tricopper germanide (Cu3Ge) in I4/mmm / DFT-r2SCAN / mean atoms-in-molecules (AIM) basin volume for Cu: 11.5 Å3 / mean atoms-in-molecules (AIM) basin volume for Ge: 14.9 Å3
Al5P3Se3 in Pmm2 / HLE16 / average high-frequency dielectric constant: 5.717 / directionally averaged long-wavelength refractive index: 2.391